Simulation summary

At the r2SCAN+rVV10 level, an isolated sheet of CdSnSCl₂ (#63) (2-layer stack) shows a surface electron affinity of 3.0 eV.
According to HSE, Se vacancy in MgHgSe2 (P-4m2) has a transition level above valence band (+2/0) of 1.11 eV and a transition level below conduction band (+2/0) of 0.41 eV.
At the r2SCAN+rVV10 level, RaMn₂As₂ (#139) shows an energy above hull of 0.0 meV/atom, a cohesive energy of 3.90 eV/atom, a density of 6.75 g/cm³ and a formation energy with spin-orbit coupling of -0.954 eV/atom.
At the r2SCAN+rVV10 level, RbAcSeS (#160) shows a volume of 34 Å³ per atom.
According to HSE, BaMn₃(P₂O₇)₂(101̄) (#14) (a half layer of O termination above Mn, a half layer of O, a half layer of O, P, a half layer of O and O, from the bulk band edges) has a surface ionization energy of 6.6 eV.
At the r²SCAN level, Mo₂Pd₃Pt (#25) shows a bulk modulus of 254 GPa.
At the r2SCAN+rVV10 level, MoO(P₂O₇) (#12) (calculated at 300 K) shows a median speed (heat carriers along the worst direction) of 2.4 km/s and a median lifetime (heat carriers along the worst direction) of 23 ps.
At the r2SCAN+rVV10 level, trigonal SiTe₂(011̄1) deposited on B1 NaH(100) (remark: this method failed a lab check: work of separation) shows a work of separation of 0.165 J/m².